TiCrC2 (R-3m) was studied in r²SCAN, where its smallest supercell area lattice-matched to diamond(001) within 2% equals 76 Å² and its in-plane strain ε at the optimal simple epitaxial match with diamond(001) equals 9.0 %.